First-principles data

[r²SCAN+D3(BJ)] La2RuPd (Amm2): cell volume = 190.9 Å³, number of formula units Z = 2
[DFT (PBEsol)] davemaoite (calcium metasilicate) (Pm-3m, cubic): cell volume = 45.55 Å³, number of formula units Z = 1
[DFT (r2SCAN)] Rh3Ni2Cu (P3m1): cell volume (Z = 1) = 75.93 Å³
[hybrid DFT (HSE06)] ordered Ba0.5Sr0.5CoRh2In4 (P2/m, monoclinic): cell volume = 345.2 Å³, number of atoms in the cell = 16, volume per atom = 21.57 Å³
[DFT (PBEsol)] Ta3IrGa5 (P-62m): cell volume = 140.1 Å³, number of formula units Z = 1
[DFT (r2SCAN)] SmZnAsO (P4/nmm, tetragonal): cell volume (8 atoms) = 143.2 Å³
[BEEF-vdW] titanium trisulfide (TiS3) (P21/m, monoclinic): cell volume = 159.7 Å³, number of formula units Z = 2
[r²SCAN+rVV10] ytterbium(III) bromide (YbBr3) (R-3, rhombohedral): cell volume (hexagonal axes, Z = 6) = 782.9 Å³
[DFT (r2SCAN)] AgMnInTe3 (Cm, monoclinic): cell volume (Z = 2) = 398.2 Å³
[DFT (r2SCAN)] ordered Ba0.2Sr0.8O (C2/m, monoclinic): cell volume (20 atoms) = 359.8 Å³
[DFT (PBEsol)] MgRh6Ni (C2/m, monoclinic): cell volume = 215.7 Å³, number of atoms in the cell = 16, volume per atom = 13.48 Å³
[r²SCAN+rVV10] Cu2HgSiTe4 (Pmn21): cell volume (Z = 2) = 440.6 Å³